First-principles data

Q: What does DFT-HSE06 give for Pd3In7 (space group Im-3m)?
A: The density of states within about 0.4 eV of the Fermi energy is 0.211 states/eV per atom.

Q: What does r2SCAN+rVV10+SOC give for a neutral Cu vacancy in Pt2Cu2Al (space group R-3m) (35-atom cell)?
A: The density of states within about 0.4 eV of the Fermi energy is 0.557 states/eV per atom.